Computed values

We ran r2SCAN on Hf₆FeSn₂ (#189) and found that its incompressibility is 123 GPa.

We ran r2SCAN on Na₅PuO₆ (#12) and found that its incompressibility is 60 GPa.

When CaHgSn (#186) is calculated with r2SCAN, the incompressibility is 50 GPa.

When K₃CuO₂ (#58) is calculated with r2SCAN+U, the incompressibility is 32 GPa.